First-principles data

Within HISS, tetragonal Yb3LuCo8 (P-4m2) (remark: another spin order may be lower) is found to have a net moment of 10.92 μB/formula unit.

hexagonal Nb4VSe8 (P63/mmc) was studied in r2SCAN (remark: the magnetic order is undecided), where its net moment equals 0.00 μB/formula unit.

BaSi2B2O8 (P-3) was studied in r2SCAN, where its net moment equals 0.00 μB/formula unit.

monoclinic WI2Cl4 (C2/m) was studied in HSEsol, where its net moment equals 0.00 μB/formula unit.

tetragonal Ba2Fe2OSe2F2 (I4/mmm) was studied in optB88-vdW (remark: other calculations of this phase find no net moment), where its net moment equals 7.92 μB/formula unit.

Within r2SCAN+U+rVV10, Rb3K3CrCl8 (C2/m) is found to have a net moment of 4.00 μB/formula unit.

tetragonal K2TlVS4 (I-42m) was studied in r2SCAN, where its net moment equals 0.00 μB/formula unit.

OsPt3 (R-3m) was studied in r2SCAN, where its net moment equals 0.00 μB/formula unit.

Within r2SCAN, orthorhombic CrMnP2 (Pmc21) is found to have a net moment of 0.00 μB/formula unit.

CaMnAs2 (P4/nmm) was studied in r2SCAN, where its net moment equals 0.00 μB/formula unit.

Within r2SCAN+rVV10, 1T-vanadium(IV) telluride (P-3m1) (remark: other calculations of this phase find no net moment) is found to have a net moment of 1.30 μB/formula unit.

tetragonal YSc2Si2 (P4/mbm) was studied in r2SCAN, where its net moment equals 0.98 μB/formula unit.

Within r2SCAN, rhombohedral Zr2CoAl3 (R-3m) is found to have a net moment of 0.00 μB/formula unit.

Within r2SCAN, tetragonal Li7Lu3Ir2 (P4/mmm) is found to have a net moment of 0.00 μB/formula unit.

Within r2SCAN, hexagonal Hf6MnIn2 (P-62m) is found to have a net moment of 0.00 μB/formula unit.

rhombohedral NiRhO3 (R-3) was studied in r2SCAN+U, where its net moment equals 1.0 μB/formula unit.

Within r2SCAN, InCrS3 (Cmc21) (remark: other calculations of this phase find no net moment) is found to have a net moment of 3.0 μB/formula unit.

Within r2SCAN+rVV10, monoclinic LuYO2(O2) (Cm) is found to have a net moment of 0.00 μB/formula unit.

Within PBEsol, trigonal EuCd2As2 (P-3m1) is found to have a net moment of 6.97 μB/formula unit.

Within r2SCAN, monoclinic TbTiO3Cl (C2/m) (remark: 4f moments left out) is found to have a net moment of 0.00 μB/formula unit.

Within PBE, tetragonal CaCd2N (P4/nmm) is found to have a net moment of 0.00 μB/formula unit.

trigonal CoFe (P-3m1) was studied in PBEsol (remark: doubtful), where its net moment equals 0.00 μB/formula unit.

rhombohedral CrNiF6 (R-3) was studied in r2SCAN, where its net moment equals 0.00 μB/formula unit.

triclinic V3O2F6 (P-1) was studied in r2SCAN+U, where its net moment equals 5.00 μB/formula unit.

tetragonal Sc3CoIn2 (P4/mmm) was studied in WC, where its net moment equals 0.11 μB/formula unit.

Within r2SCAN+rVV10, tetragonal Li2CdTiTe4 (I-42m) is found to have a net moment of 0.00 μB/formula unit.

cubic PdFe (Pm-3m) was studied in PBEsol (remark: not the ground state), where its net moment equals 3.35 μB/formula unit.

vanadium(IV) oxide(R) was studied in r2SCAN+rVV10, where its net moment equals 1.00 μB/formula unit.

Within r2SCAN, monoclinic RbNdZnO3 (C2/m) (remark: 4f moments left out) is found to have a net moment of 0.00 μB/formula unit.

hexagonal iron monoselenide (P63/mmc) was studied in LDA (remark: other calculations of this phase find no net moment), where its net moment equals 1.85 μB/formula unit.

Sr3Mg2CoO6 (C2) was studied in HSE06 (remark: another spin order may be lower), where its net moment equals 3.0 μB/formula unit.

orthorhombic stannous selenide (Imm2) was studied in r2SCAN+rVV10, where its net moment equals 0.00 μB/formula unit.